With PET-MAD-S 1.6+D3(BJ) (machine-learned potential), we obtain for MgZnSi2P4 in I-4, tetragonal a K0 of 82 GPa.
With PBEsol, we obtain for La3Zn2Al in P4/mmm, tetragonal a K0 of 52 GPa.
Calculations on Pd2Cd in P63/mmc, hexagonal with r²SCAN yield a K0 of 138 GPa.
With r²SCAN, we obtain for La3Mg7Ga4 in C2/m, monoclinic a K0 of 51 GPa.
With r²SCAN, we obtain for HfZr2C3 in C2/m, monoclinic a K0 of 235 GPa.
With r²SCAN, we obtain for ScPtIn in P-62m, hexagonal a K0 of 122 GPa.
With r²SCAN, we obtain for Hf2Nb3Ge4 in Pnma, orthorhombic a K0 of 169 GPa.
Calculations on Li2BaMnV2O8 in P-3, trigonal with r2SCAN+U yield a K0 of 84 GPa.
With r²SCAN, we obtain for Sm2Ru5Ga9 in I4/mmm a K0 of 149 GPa.
With r²SCAN, we obtain for TiSi39C40 in Cm a K0 of 225 GPa.
Calculations on ScBiS3 in P21/m, monoclinic with PET-OMat-S (machine-learned potential) yield a K0 of 32 GPa.
Calculations on Ag4Zn3 in I4/mmm with r²SCAN yield a K0 of 104 GPa.